DFT results

When bilayer PdTe is calculated with r²SCAN+rVV10, the normal stiffness is 157 GPa/nm, the interlayer shear stiffness is 46.3 GPa/nm and the vertical distance between the layers' facing surface atoms is 2.61 Å.

When bilayer ZnSeO3(H2O) is calculated with r²SCAN+rVV10 (remark: this method failed a lab check: normal stiffness), the normal stiffness is 57.5 GPa/nm.

When bilayer MgMoTeO6 is calculated with r²SCAN+rVV10 (remark: this method failed a lab check: normal stiffness), the normal stiffness is 111.1 GPa/nm.

We ran r²SCAN+rVV10 on bilayer AgTe and found that its normal stiffness is 50.5 GPa/nm, its interlayer shear stiffness is 20.4 GPa/nm and its vertical distance between the layers' facing surface atoms is 3.03 Å.